Sc3GeSe2 [Immm] was studied in r²SCAN, from the optical spectrum, where its intraband plasma energy ħω_p equals 3.95 eV.
Within r²SCAN, from the optical spectrum, Ti2NbRe [Fm-3m] is found to have an intraband plasma energy ħω_p of 5.33 eV.
AlZr3N [No. 63] was studied in r²SCAN, from the optical spectrum, where its intraband plasma energy ħω_p equals 3.73 eV.
Within r²SCAN, from the optical spectrum, U2PtC2 [I4/mmm] is found to have an intraband plasma energy ħω_p of 3.11 eV.
Within r²SCAN, from the optical spectrum, GaSc4S3 [No. 139] is found to have an intraband plasma energy ħω_p of 3.38 eV.
U2BiON [No. 119] was studied in r²SCAN, from the optical spectrum, where its intraband plasma energy ħω_p equals 0.84 eV.
AlZr3C4 [No. 221] was studied in r²SCAN, from the optical spectrum, where its intraband plasma energy ħω_p equals 4.54 eV.
Within PBEsol, from the optical spectrum, LaSr2O3 [No. 139] (wavelength: 633, thickness: 10) is found to have an intraband plasma energy ħω_p of 4.10 eV.
Within r²SCAN, from the optical spectrum, BiLa3O2 [No. 139] is found to have an intraband plasma energy ħω_p of 3.51 eV.
Pd6Te [No. 166] was studied in r²SCAN, from the optical spectrum, where its intraband plasma energy ħω_p equals 4.63 eV.
Zr4Hf8MgLi3N16 [No. 139] was studied in r²SCAN, from the optical spectrum, where its intraband plasma energy ħω_p equals 5.33 eV.
Within r²SCAN, from the optical spectrum, Al6Co [No. 63] is found to have an intraband plasma energy ħω_p of 4.82 eV.
Within r²SCAN, from the optical spectrum, ThGe2 [No. 63] is found to have an intraband plasma energy ħω_p of 3.40 eV.